Cs$_2$MgSn$_3$Se$_8$ (P2$_1$2$_1$2$_1$, no. 19); MS2; unit cell volume (56 atoms): 1979 Å³
Pt4NbV3 (I4/mmm); r2SCAN; cell volume V: 233.2 Å³; number of atoms in the cell: 16
Pt$_4$CuSn (C2/m, no. 12); PBEsol; cell volume: 183.9 Å³; number of atoms in the cell: 12
ZrTi$_2$N$_3$ (P$\bar{3}$m1, no. 164); PET-OMat-S (machine-learned potential); unit cell volume (6 atoms): 62.79 Å³; volume per atom: 10.47 Å³
ordered InAs$_{0.875}$Sb$_{0.125}$ (R3, no. 146); r2SCAN; unit cell volume (hexagonal axes): 1287 Å³; number of atoms in the cell: 48; volume per atom: 26.82 Å³
Ag$_{23}$SnTcSb$_7$O$_{32}$ (C2, no. 5); r2SCAN; unit cell volume (128 atoms): 1784 Å³
Ga3AlSb3As (Pm); MACE-MPA-0 (machine-learned potential); cell volume V: 226.2 Å³; number of formula units Z: 1
La2Zr2O7 (Cmc21); PBEsol; unit cell volume: 641.7 Å³; number of atoms in the cell: 44